Computed values

[r²SCAN+rVV10] Ba3Sb2P (P-62m): maximum phonon frequency = 374 cm-1, phonon band centre = 106 cm-1, T_D derived from the average phonon frequency = 203 K, largest gap in the vibrational density of states (VDOS) = 171 cm-1, zero-point energy = 19.7 meV per atom, specific heat at constant volume at 298 K = 0.212 J/g·K
[r²SCAN+rVV10] artroeite (PbAl(OH)2F3): maximum phonon frequency = 3562 cm-1, highest LO phonon frequency at Γ = 3562 cm-1, phonon band centre = 639 cm-1, T_D derived from the average phonon frequency = 1227 K, largest gap in the vibrational density of states (VDOS) = 2380 cm-1, zero-point energy = 118.9 meV per atom
[r²SCAN] nitrate of potash phase IV (Pnma): maximum phonon frequency = 1476 cm-1, highest LO phonon frequency at Γ = 1476 cm-1, phonon band centre = 479 cm-1, T_D derived from the average phonon frequency = 919 K, largest gap in the vibrational density of states (VDOS) = 518 cm-1, zero-point energy = 89.1 meV per atom
[r²SCAN+rVV10] KAgBr3 (R-3c) (remark: has imaginary modes; may be too low, without LO-TO splitting): maximum phonon frequency = 196 cm-1
[r²SCAN+rVV10] Ga4BiAs3 (P-43m) (remark: may be too low, without LO-TO splitting): maximum phonon frequency = 261 cm-1
[r²SCAN+U] MgGaMoO4 (Imma): maximum phonon frequency = 733 cm-1, highest LO phonon frequency at Γ = 732 cm-1, phonon band centre = 387 cm-1, T_D derived from the average phonon frequency = 742 K, largest gap in the vibrational density of states (VDOS) = 27 cm-1, zero-point energy = 71.9 meV per atom
[r²SCAN] Zr6Ir7Al16 (Fm-3m): maximum phonon frequency = 414 cm-1, phonon band centre = 224 cm-1, T_D derived from the average phonon frequency = 430 K, largest gap in the vibrational density of states (VDOS) = 20 cm-1, zero-point energy = 41.7 meV per atom, specific heat at constant volume at 298 K = 0.278 J/g·K
[r²SCAN+rVV10] Lu(OH)2Cl (Pnma): maximum phonon frequency = 3709 cm-1, highest LO phonon frequency at Γ = 3709 cm-1, phonon band centre = 750 cm-1, T_D derived from the average phonon frequency = 1439 K, largest gap in the vibrational density of states (VDOS) = 2757 cm-1, zero-point energy = 139.5 meV per atom
[r²SCAN] Ca2PF (Pmmn): maximum phonon frequency = 391 cm-1, highest LO phonon frequency at Γ = 391 cm-1, phonon band centre = 210 cm-1, T_D derived from the average phonon frequency = 403 K, largest gap in the vibrational density of states (VDOS) = 0 cm-1, zero-point energy = 39.1 meV per atom
[r²SCAN+rVV10] SrMo2O5(SeO3)2 (P-1): maximum phonon frequency = 993 cm-1, highest LO phonon frequency at Γ = 991 cm-1, phonon band centre = 380 cm-1, T_D derived from the average phonon frequency = 730 K, largest gap in the vibrational density of states (VDOS) = 54 cm-1, zero-point energy = 70.7 meV per atom
[r²SCAN+U] Ag2CuMnO4 (P2/m): maximum phonon frequency = 718 cm-1, phonon band centre = 323 cm-1, T_D derived from the average phonon frequency = 619 K, largest gap in the vibrational density of states (VDOS) = 0 cm-1, zero-point energy = 60.0 meV per atom, specific heat at constant volume at 298 K = 0.397 J/g·K
[r²SCAN+rVV10] CaIn2Se4 (Cccm): maximum phonon frequency = 256 cm-1, phonon band centre = 131 cm-1, T_D derived from the average phonon frequency = 251 K, largest gap in the vibrational density of states (VDOS) = 0 cm-1, zero-point energy = 24.3 meV per atom, specific heat at constant volume at 298 K = 0.286 J/g·K
[r²SCAN] Ag2CdGeO4 (I-4) (remark: has imaginary modes; may be too low, without LO-TO splitting): maximum phonon frequency = 732 cm-1
[r²SCAN] Ba4Bi3CuO12 (Im-3m) (remark: has imaginary modes; may be too low, without LO-TO splitting): maximum phonon frequency = 576 cm-1
[r²SCAN] potassium tetrafluorocuprate(II) (Cmce): maximum phonon frequency = 522 cm-1, highest LO phonon frequency at Γ = 522 cm-1, phonon band centre = 207 cm-1, T_D derived from the average phonon frequency = 396 K, largest gap in the vibrational density of states (VDOS) = 56 cm-1, zero-point energy = 38.4 meV per atom; vs observed: K2CuF4 (tetragonal): Debye temperature 328.3 K (298 K, from elastic constants, Hill average of measured single-crystal constants, Brillouin scattering)
[r²SCAN] Sc3Te2S2 (C2/m): maximum phonon frequency = 304 cm-1, phonon band centre = 179 cm-1, T_D derived from the average phonon frequency = 343 K, largest gap in the vibrational density of states (VDOS) = 0 cm-1, zero-point energy = 33.2 meV per atom, specific heat at constant volume at 298 K = 0.358 J/g·K
[r²SCAN] Na2CuP2O7 (C2/c): maximum phonon frequency = 1233 cm-1, highest LO phonon frequency at Γ = 1228 cm-1, phonon band centre = 458 cm-1, T_D derived from the average phonon frequency = 879 K, largest gap in the vibrational density of states (VDOS) = 121 cm-1, zero-point energy = 85.2 meV per atom
[r²SCAN+rVV10] BaMgSbF (P4/nmm): maximum phonon frequency = 309 cm-1, highest LO phonon frequency at Γ = 309 cm-1, phonon band centre = 159 cm-1, T_D derived from the average phonon frequency = 304 K, largest gap in the vibrational density of states (VDOS) = 46 cm-1, zero-point energy = 29.5 meV per atom
[r²SCAN+U] Ba2La2NiTe2O12 (R-3): maximum phonon frequency = 727 cm-1, highest LO phonon frequency at Γ = 726 cm-1, phonon band centre = 324 cm-1, T_D derived from the average phonon frequency = 622 K, largest gap in the vibrational density of states (VDOS) = 42 cm-1, zero-point energy = 60.3 meV per atom
[r²SCAN] NaEr(PO4)F (C2/m): maximum phonon frequency = 1182 cm-1, highest LO phonon frequency at Γ = 1182 cm-1, phonon band centre = 408 cm-1, T_D derived from the average phonon frequency = 783 K, largest gap in the vibrational density of states (VDOS) = 343 cm-1, zero-point energy = 76.0 meV per atom
[r²SCAN] Y3MnAu5 (R-3): maximum phonon frequency = 193 cm-1, phonon band centre = 99 cm-1, T_D derived from the average phonon frequency = 191 K, largest gap in the vibrational density of states (VDOS) = 20 cm-1, zero-point energy = 18.5 meV per atom, specific heat at constant volume at 298 K = 0.168 J/g·K
[r²SCAN] Sc6Sn2O (P-3m1): maximum phonon frequency = 384 cm-1, phonon band centre = 189 cm-1, T_D derived from the average phonon frequency = 363 K, largest gap in the vibrational density of states (VDOS) = 44 cm-1, zero-point energy = 35.2 meV per atom, specific heat at constant volume at 298 K = 0.397 J/g·K
[r²SCAN+U+rVV10] RbNiBr3 (P63/mmc): maximum phonon frequency = 226 cm-1, phonon band centre = 106 cm-1, T_D derived from the average phonon frequency = 203 K, largest gap in the vibrational density of states (VDOS) = 13 cm-1, zero-point energy = 19.6 meV per atom, specific heat at constant volume at 298 K = 0.316 J/g·K
[r²SCAN] Er6Cu16Al7 (Fm-3m): maximum phonon frequency = 340 cm-1, phonon band centre = 170 cm-1, T_D derived from the average phonon frequency = 326 K, largest gap in the vibrational density of states (VDOS) = 72 cm-1, zero-point energy = 31.6 meV per atom, specific heat at constant volume at 298 K = 0.307 J/g·K
[r²SCAN+rVV10] Ba2YSe3 (C2/m): maximum phonon frequency = 175 cm-1, phonon band centre = 116 cm-1, T_D derived from the average phonon frequency = 222 K, largest gap in the vibrational density of states (VDOS) = 0 cm-1, zero-point energy = 21.5 meV per atom, specific heat at constant volume at 298 K = 0.242 J/g·K
[r²SCAN] half-Heusler LuNiBi (remark: may be too low, without LO-TO splitting): maximum phonon frequency = 190 cm-1
[r²SCAN] Sr4HfZr3O12 (P-1): maximum phonon frequency = 794 cm-1, phonon band centre = 300 cm-1, T_D derived from the average phonon frequency = 575 K, largest gap in the vibrational density of states (VDOS) = 143 cm-1, zero-point energy = 55.8 meV per atom, specific heat at constant volume at 298 K = 0.411 J/g·K
[r²SCAN+rVV10] ZnBeTe2 (I-42d): maximum phonon frequency = 473 cm-1, phonon band centre = 203 cm-1, T_D derived from the average phonon frequency = 389 K, largest gap in the vibrational density of states (VDOS) = 208 cm-1, zero-point energy = 37.7 meV per atom, specific heat at constant volume at 298 K = 0.272 J/g·K
[r²SCAN+rVV10] Mg4MnTe5 (I-4): maximum phonon frequency = 283 cm-1, highest LO phonon frequency at Γ = 282 cm-1, phonon band centre = 153 cm-1, T_D derived from the average phonon frequency = 294 K, largest gap in the vibrational density of states (VDOS) = 61 cm-1, zero-point energy = 28.5 meV per atom
[r²SCAN] ZrRhAs (F-43m): maximum phonon frequency = 259 cm-1, highest LO phonon frequency at Γ = 259 cm-1, phonon band centre = 177 cm-1, T_D derived from the average phonon frequency = 340 K, largest gap in the vibrational density of states (VDOS) = 0 cm-1, zero-point energy = 33.0 meV per atom
[r²SCAN+U] Cs3NiF7 (P4/mbm): maximum phonon frequency = 665 cm-1, highest LO phonon frequency at Γ = 662 cm-1, phonon band centre = 234 cm-1, T_D derived from the average phonon frequency = 448 K, largest gap in the vibrational density of states (VDOS) = 164 cm-1, zero-point energy = 43.5 meV per atom
[r²SCAN+rVV10] Ba3Sr3As4P2 (P-62m): maximum phonon frequency = 364 cm-1, phonon band centre = 129 cm-1, T_D derived from the average phonon frequency = 247 K, largest gap in the vibrational density of states (VDOS) = 117 cm-1, zero-point energy = 24.0 meV per atom, specific heat at constant volume at 298 K = 0.278 J/g·K